Simulation summary

Within r2SCAN+rVV10, cubic SrVO3 (space group Pm-3m) is found to have a density of 5.51 g/cm³, an energy above competing phases of -31 meV/atom, a cohesive energy of 6.20 eV/atom and a states at Fermi level of 0.27 per eV per atom.

Within PBEsol+DMFT, LiRu2Si (space group Fm-3m) is found to have a largest lasting moment of a d shell in the paramagnet of 0.180 μB, a largest instantaneous moment of a d shell of 1.461 μB and a mass enhancement of the quasiparticles of 1.245.

Within r²SCAN, zeta-MnZn₁₃ is found to have a shear modulus of 33.1 GPa, a Young's modulus of 87.7 GPa, a Poisson ratio of 0.33, a density of 7.44 g/cm³ and a hydrostatic bulk modulus of 81.6 GPa.

Within r²SCAN, Pd₂CuIn (space group I4/mmm) is found to have a quadrupole coupling size (Cu) of 11.5 MHz, a highest NQR line (Cu) of 5.76 MHz, a field gradient Vzz (In) of -4.77 ×10²¹ V/m², a field gradient's asymmetry (In) of 0.00, a quadrupole coupling size (In) of 89.1 MHz and a highest NQR line (In) of 14.8 MHz.

CrAg8 (space group I4/mmm) was studied in HSE06, where its volume equals 17.7 Å³/atom.

Within PBEsol, In3GaAlAs5 (space group Cm) is found to have a lowest optical phonon at the zone centre (negative if imaginary) of 46.77 cm⁻¹.

Within r2SCAN+rVV10, RbTlHgCl₄ (space group P2₁/m) is found to have an energy above hull of 47 meV/atom, a cohesive energy of 2.66 eV/atom, a density of 4.90 g/cm³ and a formation energy with spin-orbit coupling of -1.327 eV/atom.

Within HSE06, MgLaCu2 (space group R-3m) is found to have a density of states within about 0.2 eV of the Fermi level of 0.603 states/eV per atom and a mean Fermi velocity of 6.336 10⁵ m/s.